Q: What does DFT (r2SCAN) give for tetragonal Nb4CrRu3 [P4/mmm]?
A: The electric field gradient Vzz at Cr is 2.51 ×10²¹ V/m², the (Vxx − Vyy)/Vzz at the Cr site is 0.00, the unsigned quadrupole coupling constant (QCC) of Cr is 9.11 MHz and the highest zero-field quadrupole resonance frequency of the Cr nuclei is 4.55 MHz.

Task: estimate the DFT (r2SCAN) result for Nb2V3Mn [P63/mmc].
Answer: Nb 4d PDOS per atom integrated over occupied states 4.3, occupied Nb 4d band centre relative to EF -1.96 eV, V 3d PDOS per atom integrated over occupied states 3.9, occupied V 3d band centre relative to EF -1.71 eV, Mn 3d PDOS per atom integrated over occupied states 5.9 and occupied Mn 3d band centre relative to EF -2.07 eV